{"compound": "AlSnO3", "space_group": "P-31m, No. 162", "method": "MACE-MPA-0 (machine-learned potential)", "softest optical mode frequency at q = 0 (negative if unstable) [1/cm]": -80.31}
{"compound": "ordered Ga0.4Al0.6As", "space_group": "I-4m2, No. 119", "method": "DFT (r2SCAN)", "softest optical mode frequency at q = 0 (negative if unstable) [1/cm]": 69.75, "direction-averaged optical dielectric constant": 9.365, "isotropically averaged refractive index n(λ → ∞)": 3.060}
{"compound": "RuCo3Al4", "space_group": "P4/mmm", "method": "HISS", "softest optical mode frequency at q = 0 (negative if unstable) [1/cm]": 127.4}
{"compound": "MoNi5", "space_group": "P-62m, No. 189", "method": "HISS", "softest optical mode frequency at q = 0 (negative if unstable) [1/cm]": 128.0}
{"compound": "VPtGe", "space_group": "P2_1/m, No. 11", "method": "PET-OMat-S (machine-learned potential)", "softest optical mode frequency at q = 0 (negative if unstable) [1/cm]": 90.02}
{"compound": "SrCaO2", "space_group": "R-3m", "method": "PET-OMat-S (machine-learned potential)", "softest optical mode frequency at q = 0 (negative if unstable) [1/cm]": 130.9, "average lattice thermal conductivity at 300 K [W/(m K)]": 6.991, "lattice contribution to the thermal conductivity normal to the c axis at 300 K [W/(m K)]": 7.060, "c-axis lattice thermal conductivity at 300 K [W/(m K)]": 6.851, "average lattice thermal conductivity of the isotopically pure crystal at 300 K [W/(m K)]": 7.024}
{"compound": "Zn8S3Se5", "space_group": "R3m", "method": "DFT (r2SCAN)", "softest optical mode frequency at q = 0 (negative if unstable) [1/cm]": 27.95, "average lattice thermal conductivity at 300 K [W/(m K)]": 13.22, "lattice contribution to the thermal conductivity normal to the c axis at 300 K [W/(m K)]": 14.10, "c-axis lattice thermal conductivity at 300 K [W/(m K)]": 11.46, "average lattice thermal conductivity of the isotopically pure crystal at 300 K [W/(m K)]": 13.74}
{"compound": "ZrRu6P4", "space_group": "P-6m2", "method": "PET-OMAD-S (machine-learned potential)", "softest optical mode frequency at q = 0 (negative if unstable) [1/cm]": 48.05}
{"compound": "CB4Cl6O", "space_group": "R3m, No. 160", "system": "at 3 GPa", "method": "r²SCAN+D3(BJ)", "softest optical mode frequency at q = 0 (negative if unstable) [1/cm]": 42.54}
{"compound": "Y2Ir2Cu", "space_group": "Immm, No. 71", "method": "PET-OMat-S (machine-learned potential)", "softest optical mode frequency at q = 0 (negative if unstable) [1/cm]": 90.27}
{"compound": "NiCuAg3", "space_group": "Cm", "system": "at 16 GPa", "method": "MACE-MPA-0 (machine-learned potential)", "softest optical mode frequency at q = 0 (negative if unstable) [1/cm]": 120.3}
{"compound": "Bi2Te2O7", "space_group": "C2/m, No. 12", "method": "DFT (PBEsol)", "softest optical mode frequency at q = 0 (negative if unstable) [1/cm]": -72.69, "direction-averaged optical dielectric constant": 5.467, "isotropically averaged refractive index n(λ → ∞)": 2.338}
{"compound": "PdO2F", "space_group": "C222_1, No. 20", "method": "DFT-LDA", "softest optical mode frequency at q = 0 (negative if unstable) [1/cm]": 134.4}
{"compound": "HfAuIn", "space_group": "F-43m, No. 216", "method": "WC", "softest optical mode frequency at q = 0 (negative if unstable) [1/cm]": 140.1}
{"compound": "GdPdGe", "space_group": "P-62m, No. 189", "method": "DFT (PBEsol)", "softest optical mode frequency at q = 0 (negative if unstable) [1/cm]": 87.71}
{"compound": "AgZnGe", "space_group": "F-43m, No. 216", "method": "hybrid DFT (HSE06)", "softest optical mode frequency at q = 0 (negative if unstable) [1/cm]": 112.0}
{"compound": "MoPt2-type VPt2", "system": "biaxially strained by -2.25% in the (010) plane, cell otherwise fixed", "method": "HSEsol", "softest optical mode frequency at q = 0 (negative if unstable) [1/cm]": 123.9}
{"compound": "gamma-TiCu", "space_group": "P4/nmm, No. 129", "system": "biaxial ε∥ = +1.2%, (100) plane", "method": "DFT (r2SCAN)", "softest optical mode frequency at q = 0 (negative if unstable) [1/cm]": 177.3}
{"compound": "AgTeF6", "space_group": "Fm-3m, No. 225", "system": "biaxially strained by +2.4% in the (111) plane, cell otherwise fixed", "method": "HISS", "softest optical mode frequency at q = 0 (negative if unstable) [1/cm]": 49.63}
{"compound": "Re2CoZn", "space_group": "P4mm, No. 99", "system": "in the unit cell of Mn2CoZn", "method": "hybrid DFT (HSE06)", "softest optical mode frequency at q = 0 (negative if unstable) [1/cm]": 77.56}
{"compound": "CaTi2O4-type magnesium aluminate", "system": "uniaxially strained by +1% along [001]", "method": "DFT (r2SCAN)", "softest optical mode frequency at q = 0 (negative if unstable) [1/cm]": 119.3, "direction-averaged optical dielectric constant": 3.091, "isotropically averaged refractive index n(λ → ∞)": 1.758, "measured": "unstrained MgAl2O4 (Fd-3m): electronic permittivity = 2.95 (square of refractive index, labelled sodium D line); unstrained MgAl2O4 (spinel, Fd-3m): refractive index = 1.715 (single crystal, at 589 nm, pale pink gem)"}
{"compound": "AgInSe2", "space_group": "R-3m", "method": "DFT-LDA", "softest optical mode frequency at q = 0 (negative if unstable) [1/cm]": 67.41}
{"compound": "platinum diselenide", "space_group": "R-3m, No. 166", "method": "rev-vdW-DF2", "softest optical mode frequency at q = 0 (negative if unstable) [1/cm]": 168.4}
{"compound": "ordered Ge0.25Si0.75", "space_group": "R3m, No. 160", "method": "DFT (PBEsol)", "softest optical mode frequency at q = 0 (negative if unstable) [1/cm]": 89.81, "average lattice thermal conductivity at 300 K [W/(m K)]": 67.44, "lattice contribution to the thermal conductivity normal to the c axis at 300 K [W/(m K)]": 72.25, "c-axis lattice thermal conductivity at 300 K [W/(m K)]": 57.82, "average lattice thermal conductivity of the isotopically pure crystal at 300 K [W/(m K)]": 75.64, "measured": "Ge0.25Si0.75 (alloy, amorphous): thermal conductivity = 0.76 W/(m K) (298 K, sputtered film, out-of-plane), thermal conductivity = 0.76 W/(m K) (298 K, cross-plane, sputtered film)"}